| Compound | Symmetry | Theory | Result |
|---|---|---|---|
| chalcopyrite BeSnAs2 | I-42d | r2SCAN | electrons per atom (filled shells, Sn 5s) 1.3; band centre from the valence band top (filled shells, Sn 5s) -7.82 eV; electrons per atom (filled shells, Sn 5p) 2.2; electrons per atom (filled shells, As 4s) 1.4; band centre from the valence band top (filled shells, As 4s) -11.02 eV; electrons per atom (filled shells, As 4p) 3.6 |
| Sr2TlN | Cmcm | r²SCAN+rVV10 | electrons per atom (filled shells, Tl 6s) 1.6; band centre from the Fermi level (filled shells, Tl 6s) -6.19 eV; electrons per atom (filled shells, Tl 6p) 2.2; band centre from the Fermi level (filled shells, Tl 6p) -1.37 eV; electrons per atom (filled shells, N 2p) 4.8; band centre from the Fermi level (filled shells, N 2p) -0.98 eV |